Computed values

We ran r2SCAN with HSE06 band edges on a vacant Ga site ($\mathrm{Va_{Ga}}$) in strontium gallate (SrGa$_2$O$_4$) (space group P2$_1$/c, no. 14) (4e (0.3, 0.59, 0.89)) and found that its unpaired electron count at charge -3 is 0.00.

When substitutional vanadium on the Bi site in bismuthinite (bismuth(III) sulfide) (space group Pnma, no. 62) (multiplicity 4, Wyckoff letter c, fractional position 0.01, 0.25, 0.17) is calculated with r2SCAN+rVV10 with HSE06 band edges, the unpaired electron count at charge +2 is 0.00, the unpaired electron count at charge +1 is 1, the unpaired electron count at charge 0 is 2 and the unpaired electron count at charge -1 is 3.

We ran r2SCAN with HSE06 band edges on substitutional As on the Si site ($\mathrm{As_{Si}}$) in HP2-silicon disulfide (4e (0.2, 0.13, 0.66)) and found that its unpaired electron count at charge +1 is 0.00, its unpaired electron count at charge 0 is 1 and its unpaired electron count at charge -1 is 0.00.

When substitutional Ag on the In site ($\mathrm{Ag_{In}}$) in indium gallium zinc oxide (ZnInGaO$_4$) (space group R3m, no. 160) is calculated with r2SCAN with HSE06 band edges, the unpaired electron count at charge +2 is 0.00, the unpaired electron count at charge +1 is 1, the unpaired electron count at charge 0 is 2, the unpaired electron count at charge -1 is 1 and the unpaired electron count at charge -2 is 0.00.

When substitutional C on the O site ($\mathrm{C_{O}}$) in coesite (silicon dioxide) (at (0.23, 0.35, 0.67), Wyckoff 8f) is calculated with r2SCAN with HSE06 band edges (remark: further charges may be stable), the unpaired electron count at charge +2 is 0.00, the unpaired electron count at charge +1 is 1, the unpaired electron count at charge 0 is 2 and the unpaired electron count at charge -2 is 0.00.

When a vacant Al site ($\mathrm{Va_{Al}}$) in Ca$_3$Al$_2$N$_4$ (space group C2/c, no. 15) is calculated with r2SCAN with HSE06 band edges, the unpaired electron count at charge +3 is 0.00, the unpaired electron count at charge +2 is 1, the unpaired electron count at charge -1 is 2, the unpaired electron count at charge -2 is 1 and the unpaired electron count at charge -3 is 0.00.

We ran r2SCAN with HSE06 band edges on Mg on Li's site in Rb2Li14Pb3O14 (space group Immm) (site 4g at 0 0.34 0) (remark: further charges may be stable) and found that its unpaired electron count at charge +1 is 0.00 and its unpaired electron count at charge 0 is 1.

When substitutional Li on the Sr site ($\mathrm{Li_{Sr}}$) in orthorhombic perovskite strontium hafnate (space group Pnma, no. 62) is calculated with r2SCAN with HSE06 band edges, the unpaired electron count at charge +1 is 0.00, the unpaired electron count at charge 0 is 1 and the unpaired electron count at charge -1 is 0.00.